Calculations on gallium nitride (GaN) (R-3m, no. 166) with PBEsol yield a cell volume V (hexagonal axes) of 142.4 Å³, a number of atoms in the cell of 12 and a volume per atom of 11.86 Å³.

With r2SCAN0+SOC, we obtain for Rb2ZnSe2 (Ibam) a cell volume V of 642.6 Å³ and a number of atoms in the cell of 20.

With r²SCAN, we obtain for AlPO4 (P-421c, no. 114) a cell volume V of 1218 Å³ and a number of atoms in the cell of 60.

Calculations on the Sr-Ru-Ir compound Sr8RuIr3 (Pm-3m, no. 221) with LAK yield a cell volume V (12 atoms) of 397.9 Å³ and a volume per atom of 33.16 Å³.

With r²SCAN, we obtain for Ti6C2N (P42/mnm, no. 136) a cell volume V of 230.9 Å³ and a number of formula units Z of 2.

Calculations on strontium carbide (SrC2) (C2/m, no. 12) with PBEsol yield a cell volume V of 224.2 Å³ and a number of formula units Z of 4.

Calculations on wurtzite BeO with HSE06 yield a cell volume V of 27.24 Å³ and a number of formula units Z of 2.

Calculations on the Ba-Pt-Al compound BaPtAl6 (Imm2, no. 44) with r²SCAN yield a cell volume V of 323.0 Å³ and a number of atoms in the cell of 16.

With PBEsol, we obtain for strontium silver oxide (SrAgO2) (P4/mmm, no. 123) a cell volume V of 58.19 Å³ and a number of atoms in the cell of 4.

Calculations on chromium boride (Cr6B) (Cmcm, no. 63) with r²SCAN yield a cell volume V (28 atoms) of 322.6 Å³.

Calculations on gold aluminum selenide (AuAlSe2) (R-3m, no. 166) with PBEsol yield a cell volume V (hexagonal axes) of 270.9 Å³ and a number of atoms in the cell of 12.

Calculations on the Hf-Pd-Zn compound HfPd2Zn3 (P4mm, no. 99) with r²SCAN yield a cell volume V of 92.04 Å³, a number of formula units Z of 1 and a volume per atom of 15.34 Å³.

Calculations on YGaN2 (P4/mmm) with MACE-MPA-0 (machine-learned potential) yield a cell volume V of 51.30 Å³ and a number of formula units Z of 1.

With r2SCAN+rVV10, we obtain for cation-ordered rock-salt Li3NbO4 a cell volume V (Z = 8) of 585.6 Å³ and a volume per atom of 9.150 Å³.

Calculations on titanium bismuth antimonide (Ti2BiSb) (P21, no. 4) with HSE12s yield a cell volume V (8 atoms) of 161.0 Å³.

Calculations on AlTaCSi (R3m) with revTPSS yield a cell volume V (hexagonal axes) of 156.3 Å³ and a number of formula units Z of 3.

With r2SCAN+rVV10, we obtain for the Nb-Mn-Ni compound NbMnNi2 (I4/mmm, no. 139) a cell volume V (Z = 2) of 100.8 Å³.

Calculations on B6P (R-3m) with MACE-MPA-0 (machine-learned potential) yield a cell volume V (hexagonal axes, 42 atoms) of 379.1 Å³ and a volume per atom of 9.027 Å³.

Calculations on CsSnTe2S (P1, no. 1) with LDA yield a cell volume V of 354.3 Å³ and a number of formula units Z of 2.

With PBE, we obtain for Al3PAsSb (Cm) a cell volume V (12 atoms) of 296.0 Å³.

With r²SCAN, we obtain for zinc oxide (ZnO) (F-43m, no. 216) a cell volume V of 94.97 Å³ and a number of formula units Z of 4.

Calculations on Cd4S3Se (P3m1, no. 156) with LDA yield a cell volume V of 201.3 Å³ and a number of formula units Z of 1.

Calculations on Ga2AlP2Sb (P3m1, no. 156) with LDA yield a cell volume V (Z = 1) of 133.5 Å³.

Calculations on Al2TeS2 (I41md, no. 109) with HSEsol yield a cell volume V (20 atoms) of 496.6 Å³.